Q: What does r2SCAN give for LaCo2SiP in I4mm?
A: The density of states at the Fermi energy is 0.49 per eV per atom.

Q: What does r2SCAN give for KNaCdO2 in C2/c (remark: without LO-TO splitting)?
A: The highest phonon wavenumber at q = 0 (without LO–TO splitting) is 477 cm^-1.

Q: What does HSE06 give for Sr9H14O2 in P-3?
A: The calculated min. direct gap is 3.92 eV and the calculated energy gap including spin-orbit interaction is 3.79 eV.

Task: estimate the r2SCAN+SOC result for holes in AsSe2 in C2/m (remark: The undoped crystal's own electrons and holes change the coefficient by 10 μV/K or more up to 10¹⁹ per cm³ at 900 K, and the second set's often at heavier doping and lower temperature too. Those values hang on the gap, and on giving electrons and holes the same relaxation time. r2SCAN usually makes a gap too narrow. HSE06 gives these bands a gap of 1.08 eV).
Answer: 900 K Seebeck coefficient when doped to 1e+18 carriers per cubic centimeter 152 μV K⁻¹, 900 K Seebeck coefficient when doped to 1e+19 carriers per cubic centimeter 489 μV K⁻¹, 900 K Seebeck coefficient when doped to 1e+20 carriers per cubic centimeter 323 μV K⁻¹ and 900 K Seebeck coefficient when doped to 1e+21 carriers per cubic centimeter 141 μV K⁻¹

Q: What does r2SCAN+rVV10 give for Lu2CAt2 in P-3m1 (at 300 K)?
A: The κ_L is 3.3 W/mK, the κ_L (isotopically pure) is 3.3 W/mK, the κ_lat (grain size 100 nm) is 2.4 W/mK, the lattice thermal diffusivity (D_lat) is 2.3 mm²/s, the C_V per unit volume is 1.46 MJ/(m³ K) and the heat-capacity-weighted phonon–phonon linewidth in per cent of frequency is 2.6.

Q: What does HSE06 give for Bi2Ti2O7 in Fd-3m?
A: The calculated min. direct gap is 3.92 eV, the ρ is 7.63 g/cm3 and the energy relative to the most stable decomposition products is 60 meV atom⁻¹.
Experiment gives it a band gap of 2.8 eV (pyrochlore, approximate).

Q: What does r2SCAN+U give for the (001) surface plane of Ni4Nb2O9 in Pbcn (top layer a half layer of Ni, then O)?
A: The energy of the lowest unoccupied surface state below the CBM is 0.71 eV and the scalar surface stress ½ Tr f (positive if tensile) is -1.8 N/m.

Task: estimate the HSE06 result for CsTlPdSe2 in Imm2.
Answer: calculated band-gap energy 1.29 eV